CuFeTa2 (P4/mmm, tetragonal), keeping the Hf2FeCu lattice by PBEsol+DMFT → electronic specific heat coefficient C_el/T 22.048 mJ/(mol K²)
CoPtSe4 (P2/m) by PBEsol+DMFT → electronic specific heat coefficient C_el/T 4.326 mJ/(mol K²)
FeIr5 (Pm, monoclinic), at a pressure of 4 GPa by PBEsol+DMFT → electronic specific heat coefficient C_el/T 31.140 mJ/(mol K²)
ZnAgPd2 (P-1, triclinic) by PBEsol+DMFT → electronic specific heat coefficient C_el/T 2.980 mJ/(mol K²)
RuIr (Pmmn, orthorhombic) by PBEsol+DMFT → electronic specific heat coefficient C_el/T 4.426 mJ/(mol K²)
SnRuLa (P4/nmm, tetragonal) by PBEsol+DMFT → electronic specific heat coefficient C_el/T 6.933 mJ/(mol K²)
PdCoMn4V6 (I4/mmm, tetragonal) by PBEsol+DMFT → electronic specific heat coefficient C_el/T 77.08 mJ/(mol K²)
AlCu5Co(100) slab (I4mm, tetragonal), film thickness 5.2 Å by PBEsol+DMFT → electronic specific heat coefficient C_el/T 41.139 mJ/(mol K²)
Ni4RhSc5 (P4/mmm, tetragonal) by PBEsol+DMFT → electronic specific heat coefficient C_el/T 16.90 mJ/(mol K²)
Co4La2Ge3As (Amm2, orthorhombic), keeping the La2Co4Sb3As lattice by PBEsol+DMFT → electronic specific heat coefficient C_el/T 69.17 mJ/(mol K²)
rutile niobium(IV) oxide (NbO2), at a pressure of 2.5 GPa by PBEsol+DMFT → electronic specific heat coefficient C_el/T 4.143 mJ/(mol K²)
Al2Cu3Nb (P63/mmc, hexagonal) by PBEsol+DMFT → electronic specific heat coefficient C_el/T 5.478 mJ/(mol K²)
Mo2SnSe2Te4 (P3m1, trigonal) by PBEsol+DMFT → electronic specific heat coefficient C_el/T 4.941 mJ/(mol K²)
Ir6FeMn (P4/mmm, tetragonal) by PBEsol+DMFT → electronic specific heat coefficient C_el/T 31.624 mJ/(mol K²)
Mo3Ge (Pm-3m, cubic) by PBEsol+DMFT → electronic specific heat coefficient C_el/T 8.700 mJ/(mol K²)
Ru2GaV (P4/mmm, tetragonal) by PBEsol+DMFT → electronic specific heat coefficient C_el/T 4.716 mJ/(mol K²)
Co4Ca2B4ON (Cmmm, orthorhombic), uniaxial strain ∥ [100]: +2.4%, transverse dimensions constant by PBEsol+DMFT → electronic specific heat coefficient C_el/T 24.83 mJ/(mol K²)
FeBe5 (F-43m, cubic), uniaxial [001] strain of -3% by PBEsol+DMFT → electronic specific heat coefficient C_el/T 23.526 mJ/(mol K²)
ScCoB2 (Amm2) by PBEsol+DMFT → electronic specific heat coefficient C_el/T 6.892 mJ/(mol K²)
Pt2PdNi3 (P2/m), on the lattice of Co2PdNi3 by PBEsol+DMFT → electronic specific heat coefficient C_el/T 31.266 mJ/(mol K²)
CsCl-type GaRh by PBEsol+DMFT → electronic specific heat coefficient C_el/T 1.632 mJ/(mol K²)
Cd2Co2Ir2ZrHf (P-4m2, tetragonal), keeping the HfZrIr2Co2In2 lattice by PBEsol+DMFT → electronic specific heat coefficient C_el/T 6.688 mJ/(mol K²)
CuCo4Ti (F-43m, cubic) by PBEsol+DMFT → electronic specific heat coefficient C_el/T 61.86 mJ/(mol K²)
Pd4MnTi3 (P4/mmm, tetragonal), (001) biaxial strain, ε = -2.4% by PBEsol+DMFT → electronic specific heat coefficient C_el/T 14.144 mJ/(mol K²)
AlAuNb (P-6m2, hexagonal), keeping the HfAuAl lattice by PBEsol+DMFT → electronic specific heat coefficient C_el/T 5.796 mJ/(mol K²)
V4C2As3P (Pm) by PBEsol+DMFT → electronic specific heat coefficient C_el/T 18.64 mJ/(mol K²)
Nb4P5 (I4/m, tetragonal) by PBEsol+DMFT → electronic specific heat coefficient C_el/T 12.555 mJ/(mol K²)
Nb3HfCN3 (Pm-3m, cubic) by PBEsol+DMFT → electronic specific heat coefficient C_el/T 10.104 mJ/(mol K²)
TiIrCoAl (F-43m), at 4 GPa by PBEsol+DMFT → electronic specific heat coefficient C_el/T 20.732 mJ/(mol K²)
HfCo2In (Fm-3m) by PBEsol+DMFT → electronic specific heat coefficient C_el/T 30.788 mJ/(mol K²)
Ni2Co3Ru2(010) slab (Cm, monoclinic), film thickness 5.3 Å by PBEsol+DMFT → electronic specific heat coefficient C_el/T 72.87 mJ/(mol K²)
CoAuSr2Si2 (P-4m2, tetragonal) by PBEsol+DMFT (remark: not the ground state) → electronic specific heat coefficient C_el/T 23.394 mJ/(mol K²)